Calculated properties

Task: estimate the r2SCAN result for BaCaSn [Pnma].
Answer: unit cell volume (Z = 4) 457.8 Å³ and volume per atom 38.15 Å³

Q: What does PBEsol give for trigonal Hf4Mo2CN5 [No. 164]?
A: The volume of the conventional unit cell is 131.2 Å³ and the number of formula units Z is 1.